{"formula": "ilmenite-type CoMnO3", "xc": "r2SCAN+U", "remark": "without LO-TO splitting", "highest optical phonon frequency at Γ [cm-1]": 666}
{"formula": "Ba6AsTe2Cl3", "sg": "C2/m", "xc": "r2SCAN+rVV10", "average atomic basin volume of barium from Bader analysis [Å3]": 30.5, "average atomic basin volume of arsenic from Bader analysis [Å3]": 46.1, "average atomic basin volume of tellurium from Bader analysis [Å3]": 52.3, "average atomic basin volume of chlorine from Bader analysis [Å3]": 34.2}
{"formula": "Mg5Pt2Ga5", "sg": "C2/m", "xc": "DFT (r2SCAN)", "Pt 5d projected DOS at the Fermi level (states/eV per Pt atom)": 0.17, "Ga 4s projected DOS at the Fermi level (states/eV per Ga atom)": 0.062, "Ga 4p projected DOS at the Fermi level (states/eV per Ga atom)": 0.40}
{"formula": "Mg2Al3Si5", "sg": "No. 123", "xc": "DFT (r2SCAN)", "average volume per atom [Å³/atom]": 15.7}
{"formula": "Ti2Al4C5", "sg": "R-3m", "xc": "DFT (r2SCAN)", "CIE 1976 lightness": 64, "a* coordinate in CIELAB color space": 8, "b*": 9, "C*": 12}
{"formula": "CuGa2AsS2", "sg": "No. 119", "case": "-2% uniaxial strain along [100]", "xc": "DFT (PBEsol)", "lowest ω_opt(Γ) (< 0 if imaginary) [cm-1]": 68.06}
{"formula": "CaLa4Y4", "sg": "No. 2", "xc": "DFT (r2SCAN)", "average atomic basin volume of calcium from Bader analysis [Å3]": 19.5, "average atomic basin volume of lanthanum from Bader analysis [Å3]": 40.1, "average atomic basin volume of yttrium from Bader analysis [Å3]": 37.3}
{"formula": "Ba2Lu2O5", "sg": "No. 46", "xc": "DFT (r2SCAN)", "remark": "signs depend on the cell's orientation", "d33 (SHG) [pm/V]": 3.03, "d31 (SHG) [pm/V]": -1.58, "d32 (SHG) [pm/V]": -1.56}
{"formula": "Ra2TeF2", "sg": "No. 139", "xc": "r2SCAN+rVV10", "energy above hull (E_hull) [meV per atom]": 0.0, "cohesive energy [eV per atom]": 4.82, "theoretical density [g cm⁻³]": 7.17, "E_form (SOC) [eV per atom]": -3.289}
{"formula": "Tb3NS3", "sg": "No. 62", "xc": "r2SCAN shifted to the HSE06 gap", "refractive index in the long-wavelength limit": 2.52, "electronic contribution to the dielectric constant": 6.33, "index of refraction at 589 nm": 2.68, "Δn (long-wavelength limit)": 0.016, "589 nm birefringence": 0.018, "threshold energy for direct absorption of 1 per micrometer [eV]": 2.76}
{"formula": "In5F12(110) surface", "sg": "No. 204", "xc": "r2SCAN+rVV10", "E_surf [J m⁻²]": 0.23}
{"formula": "Sc4SnAsTe2", "sg": "No. 10", "xc": "DFT (r2SCAN)", "average Sc Bader charge [e]": 1.58, "average Sn Bader charge [e]": -1.77, "average As Bader charge [e]": -1.85, "average Te Bader charge [e]": -1.35}
{"formula": "InSb2S4I", "sg": "No. 12", "xc": "r2SCAN+rVV10", "indium 5s occupation number per atom": 0.9, "centre of gravity of the occupied In 5s states with respect to the top of the valence band [eV]": -6.75, "indium 5p occupation number per atom": 1.6, "antimony 5s occupation number per atom": 1.9, "centre of gravity of the occupied Sb 5s states with respect to the top of the valence band [eV]": -8.28, "antimony 5p occupation number per atom": 2.3}
{"formula": "Ca3NbO6", "sg": "No. 148", "xc": "DFT (r2SCAN)", "remark": "has imaginary modes", "largest imaginary phonon frequency [cm-1]": -115}
{"formula": "Cs3CuZn2F9", "sg": "No. 12", "xc": "r2SCAN+U", "energy above hull (E_hull) [meV per atom]": 43, "theoretical density [g cm⁻³]": 5.37}
{"formula": "ScTaAl4", "sg": "No. 216", "xc": "DFT (r2SCAN)", "average Sc Bader charge [e]": 1.43, "average Ta Bader charge [e]": -0.13, "average Al Bader charge [e]": -0.32}
{"formula": "Rb2CuPdF6", "sg": "No. 139", "xc": "r2SCAN shifted to the HSE06 gap", "threshold energy for direct absorption of 1 per micrometer [eV]": 3.48, "calculated onset–gap separation (E_onset − E_gap) [eV]": 0.26, "threshold energy for direct absorption of 10 per micrometer [eV]": 3.58, "α_dir(589 nm) [per μm]": 0.00, "theoretical maximum power conversion efficiency of a 0.5 μm thick solar cell from direct absorption [%]": 1.2}
{"formula": "C-type Lu2O3", "case": "substitutional Zr impurity at the Lu site (ZrLu), site 8a at 0 0 0", "xc": "r2SCAN with HSE06 band edges", "remark": "further charges may be stable", "zero-phonon line for hole capture in charge state 0 [eV]": 4.38, "structural relaxation energy after a defect of charge 0 captures a hole [eV]": 0.97, "average phonon energy for hole capture in charge state 0 [meV]": 63, "Huang–Rhys factor (lower bound) for hole capture in the 0 charge state": 15.3, "classical NMP hole-capture barrier (initial charge state 0) [eV]": 2.99, "PL peak position for radiative hole capture by the 0 charge state [eV]": 3.41}
{"formula": "Ba2MgSb2", "sg": "No. 72", "xc": "r2SCAN+rVV10", "average Ba Bader charge [e]": 1.31, "average Mg Bader charge [e]": 1.51, "average Sb Bader charge [e]": -2.06}
{"formula": "chalcopyrite AgAlTe2", "xc": "a search for surface states (r2SCAN)", "remark": "may differ on a face or cut of like energy", "calculated in-gap extent of unoccupied surface states below the bulk CBM [eV]": 0.00, "calculated in-gap extent of occupied surface states above the bulk VBM [eV]": 0.00, "calculated part of the energy gap Eg taken up by surface states [eV]": 0.00}
{"formula": "GeWSSe3", "sg": "No. 6", "xc": "r2SCAN+rVV10", "heat of formation [eV per atom]": -0.34}
{"formula": "Y2C3N6", "sg": "C2/m", "xc": "DD-RSH-CAM", "calculated Eg [eV]": 4.48}
{"formula": "KCu7S4", "sg": "P1", "xc": "r2SCAN + spin-orbit coupling", "spin-orbit-induced spin splitting in the valence band [meV]": 10, "valence-band spin-splitting strength αv [eV Å]": 0.20, "magnitude of the conduction-band spin splitting [meV]": 0.00}
{"formula": "Nb7Rh6", "sg": "R-3m", "case": "(11-20) surface", "xc": "DFT (r2SCAN)", "E_surf [J m⁻²]": 2.44}